Q: What does r2SCAN give for tetragonal Ga2AuRh4Mn (P4/mmm, No. 123)?
A: The net magnetic moment is 5.47 μB per formula unit.

Task: estimate the rev-vdW-DF2 result for tetragonal SnLuSe (P4/nmm, No. 129).
Answer: magnetic moment 0.00 μB per formula unit

Task: estimate the PBE result for TiTaCo2 (Fm-3m).
Answer: total spin moment 0.00 μB/formula unit

Q: What does r2SCAN give for orthorhombic Sc4CSe3 (Cmmm, No. 65)?
A: The total magnetic moment per formula unit is 0.00 μB.

Task: estimate the r2SCAN result for ThTcCo3 (P-6m2).
Answer: magnetic moment 0.00 μB/formula unit

Task: estimate the r²SCAN+rVV10 result for rhombohedral ThCa2P2Br2 (R-3m, No. 166).
Answer: total magnetic moment per formula unit 0.00 μB

Task: estimate the r²SCAN+U+rVV10 result for monoclinic MgSbO5P (C2/c, No. 15).
Answer: total spin moment 0.00 μB/formula unit

Q: What does r2SCAN give for monoclinic NiTl2AsO4 (P21, No. 4) (remark: another spin order may be lower)?
A: The total spin moment per formula unit is 1.00 μB.

Task: estimate the r2SCAN result for rhombohedral ZrEu4N4 (R-3m, No. 166).
Answer: magnetic moment 0.00 μB/formula unit

Task: estimate the r2SCAN result for YNiC (I41md).
Answer: net moment per formula unit 0.00 μB

Q: What does r²SCAN+rVV10 give for triclinic Na8O8H6 (P-1, No. 2)?
A: The net magnetic moment is 0.00 μB/formula unit.

Q: What does r2SCAN give for L12 Pt3Pu?
A: The magnetic moment is 4.35 μB per formula unit.

Q: What does PBE+U give for tetragonal IrNiGdGe2 (P4/nmm, No. 129)?
A: The total magnetic moment is 0.00 μB/formula unit.

Q: What does r2SCAN give for Gd3ErTi4O14 (R-3m) (remark: 4f moments left out; the magnetic order is undecided)?
A: The magnetic moment is 7.00 μB/formula unit.

Q: What does r2SCAN give for tetragonal Au6YSi2 (P4/mmm, No. 123)?
A: The magnetic moment per formula unit is 0.00 μB.

Q: What does r²SCAN+U give for cubic Mn2Sm2O7 (Fd-3m, No. 227) (remark: 4f moments left out)?
A: The total magnetic moment per formula unit is 6.00 μB.

Task: estimate the HISS result for monoclinic Co3Pt2Mn (C2/m, No. 12) (remark: another spin order may be lower).
Answer: net magnetic moment 11.00 μB per formula unit

Q: What does r²SCAN+rVV10 give for cubic Pd3YB (Pm-3m, No. 221)?
A: The magnetic moment per formula unit is 0.00 μB.

Task: estimate the HSE06 result for double perovskite HoBa2SbO6 (remark: not the ground state).
Answer: net magnetic moment 4.0 μB per formula unit

Task: estimate the r2SCAN result for CaAu5Cd (I-4m2).
Answer: magnetic moment per formula unit 0.00 μB

Q: What does r²SCAN+U give for monoclinic WCa2K3O6 (C2/m, No. 12)?
A: The magnetic moment is 0.00 μB/formula unit.

Task: estimate the r²SCAN+U result for tetragonal Ca3Mn2Ge3O12 (calcium manganese germanium garnet) (I41/a, No. 88).
Answer: total magnetization 0.00 μB per formula unit

Q: What does r2SCAN give for orthorhombic Pt8CrW3 (Pmmm, No. 47)?
A: The total spin moment is 0.00 μB/formula unit.

Task: estimate the r2SCAN result for hexagonal Sn3Zr5Li (P63/mcm, No. 193).
Answer: magnetic moment 0.00 μB/formula unit

Task: estimate the PBEsol result for cubic PtMnAs (F-43m, No. 216).
Answer: net moment 4.00 μB/formula unit

Q: What does PBE give for cubic AlNi2Mn (Fm-3m, No. 225)?
A: The total spin moment is 4.02 μB/formula unit.

Task: estimate the r2SCAN result for orthorhombic AlRu2Sr2 (Cmce, No. 64).
Answer: total magnetic moment per formula unit 0.00 μB

Q: What does r2SCAN give for AgSc5S8 (F-43m)?
A: The net magnetic moment is 0.00 μB/formula unit.

Task: estimate the r²SCAN+U+rVV10 result for cubic MnTl2Cl6 (Fm-3m, No. 225).
Answer: total spin moment 0.00 μB/formula unit

Task: estimate the r²SCAN+rVV10 result for hexagonal BiFeO3 (bismuth iron oxide) (P63cm, No. 185).
Answer: total spin moment per formula unit 0.00 μB

Q: What does r2SCAN give for monoclinic Pt4Mn (C2/m, No. 12)?
A: The net moment per formula unit is 0.00 μB.

Task: estimate the LAK result for tetragonal LiMnPO4 (lithium manganese(II) phosphate) (I-4, No. 82) (remark: other calculations of this phase find no net moment).
Answer: net magnetic moment 5.00 μB/formula unit